CrMn2Rh9 [P4/mmm, #123] by DFT (r2SCAN) → mean Bader charge (Cr) 1.04 e, mean Bader charge (Mn) 0.91 e, mean Bader charge (Rh) -0.32 e
Y6Rh2Ga [Immm, #71] by DFT (r2SCAN) → mean Bader charge (Y) 1.16 e, mean Bader charge (Rh) -2.35 e, mean Bader charge (Ga) -2.28 e
Mo3Mn3Si2 [R32, #155] by DFT (r2SCAN) → mean Bader charge (Mo) 0.12 e, mean Bader charge (Mn) 0.32 e, mean Bader charge (Si) -0.66 e
C9H17Cl4N3O5Pt [P-1, #2] by r2SCAN+rVV10 → mean Bader charge (N) -0.67 e, mean Bader charge (H) 0.31 e, mean Bader charge (Pt) 1.17 e, mean Bader charge (C) 0.23 e, mean Bader charge (O) -0.94 e, mean Bader charge (Cl) -0.46 e
KCrTeO6 [P312, #149] by DFT (r2SCAN) → mean Bader charge (K) 0.91 e, mean Bader charge (Cr) 2.19 e, mean Bader charge (Te) 3.38 e, mean Bader charge (O) -1.08 e
PdGa2I8 [C2/m, #12] by r2SCAN+rVV10 → mean Bader charge (Pd) 0.19 e, mean Bader charge (Ga) 1.03 e, mean Bader charge (I) -0.28 e
YSc5Al4 [P4/mmm, #123] by DFT (r2SCAN) → mean Bader charge (Sc) 1.08 e, mean Bader charge (Al) -1.41 e
Ba2Mn3Bi2O2 [I4/mmm] by DFT (r2SCAN) → mean Bader charge (Ba) 1.42 e, mean Bader charge (Mn) 0.84 e, mean Bader charge (Bi) -1.25 e, mean Bader charge (O) -1.44 e
CaPt2In2 [P21/m, #11] by DFT (r2SCAN) → mean Bader charge (Ca) 1.46 e, mean Bader charge (Pt) -1.28 e, mean Bader charge (In) 0.55 e
Ba2BiCl [R-3m, #166] by r2SCAN+rVV10 → mean Bader charge (Ba) 1.34 e, mean Bader charge (Bi) -1.78 e, mean Bader charge (Cl) -0.90 e
Tl2HgI8 [C2/m, #12] by r2SCAN+rVV10 → mean Bader charge (Tl) 0.77 e, mean Bader charge (Hg) 0.53 e, mean Bader charge (I) -0.26 e
Zr3GeB [Cmcm] by DFT (r2SCAN) → mean Bader charge (Zr) 1.34 e, mean Bader charge (Ge) -1.85 e, mean Bader charge (B) -2.19 e
Y3Mg3Rh2Pt [P-62m, #189] by DFT (r2SCAN) → mean Bader charge (Y) 1.59 e, mean Bader charge (Mg) 1.42 e, mean Bader charge (Rh) -2.78 e, mean Bader charge (Pt) -3.46 e
MnP-type rhodium monoarsenide by DFT (r2SCAN) → mean Bader charge (Rh) -0.09 e, mean Bader charge (As) 0.09 e
Y2CuIn [P4/mmm, #123] by DFT (r2SCAN) → mean Bader charge (Y) 1.49 e, mean Bader charge (Cu) -1.58 e, mean Bader charge (In) -1.41 e
AgZnF3 [R-3, #148] by DFT (r2SCAN) → mean Bader charge (Ag) 0.79 e, mean Bader charge (Zn) 1.51 e, mean Bader charge (F) -0.76 e
C12H24S4 [P21] by r2SCAN+rVV10 → mean Bader charge (C) -0.05 e, mean Bader charge (H) 0.03 e, mean Bader charge (S) -0.05 e
SrPd9Ga3 [C2/m] by DFT (r2SCAN) → mean Bader charge (Sr) 1.40 e, mean Bader charge (Pd) -0.33 e, mean Bader charge (Ga) 0.53 e
Ca2RhPtP2 [Pmc21, #26] by DFT (r2SCAN) → mean Bader charge (Ca) 1.43 e, mean Bader charge (Rh) -0.60 e, mean Bader charge (Pt) -0.89 e, mean Bader charge (P) -0.69 e
Cs5IBr4 [I4/mmm, #139] by r2SCAN+rVV10 → mean Bader charge (Cs) 0.83 e, mean Bader charge (I) -0.79 e, mean Bader charge (Br) -0.84 e
TlSn2Br6 [C2/m, #12] by r2SCAN+rVV10 → mean Bader charge (Tl) 0.72 e, mean Bader charge (Sn) 1.27 e, mean Bader charge (Br) -0.54 e
Mg2Ir3Ge2 [R-3m] by DFT (r2SCAN) → mean Bader charge (Mg) 1.59 e, mean Bader charge (Ir) -1.33 e, mean Bader charge (Ge) 0.41 e
Li2BaAl2Ge2 [R-3m, #166] by DFT (r2SCAN) → mean Bader charge (Li) 0.85 e, mean Bader charge (Ba) 1.23 e, mean Bader charge (Al) 0.73 e, mean Bader charge (Ge) -2.19 e
V12FeGe3 [Pmmm, #47] by DFT (r2SCAN) → mean Bader charge (V) 0.46 e, mean Bader charge (Fe) -1.34 e, mean Bader charge (Ge) -1.41 e
YMg2Ag2 [P-3m1] by DFT (r2SCAN) → mean Bader charge (Y) 1.61 e, mean Bader charge (Mg) 1.37 e, mean Bader charge (Ag) -2.18 e
Ba2Fe2N3 [Cmce, #64] by DFT (r2SCAN) → mean Bader charge (Ba) 1.36 e, mean Bader charge (Fe) 0.86 e, mean Bader charge (N) -1.48 e
Rh2PtZn8 [Immm] by DFT (r2SCAN) → mean Bader charge (Rh) -0.80 e, mean Bader charge (Pt) -1.12 e, mean Bader charge (Zn) 0.34 e
CaCu3P2 [C2/m, #12] by DFT (r2SCAN) → mean Bader charge (Ca) 1.41 e, mean Bader charge (Cu) 0.16 e, mean Bader charge (P) -0.94 e
TaCoB4 [P6/mmm, #191] by DFT (r2SCAN) → mean Bader charge (Ta) 1.64 e, mean Bader charge (Co) 0.42 e, mean Bader charge (B) -0.51 e
LaSc2Co [P4/mmm, #123] by DFT (r2SCAN) → mean Bader charge (La) -0.22 e, mean Bader charge (Sc) 1.17 e, mean Bader charge (Co) -2.11 e
V2WMo [P4/mmm, #123] by DFT (r2SCAN) → mean Bader charge (V) 0.69 e, mean Bader charge (W) -0.86 e, mean Bader charge (Mo) -0.52 e
Mn2FeB2 [Cmmm, #65] by DFT (r2SCAN) → mean Bader charge (Mn) 0.62 e, mean Bader charge (Fe) 0.09 e, mean Bader charge (B) -0.66 e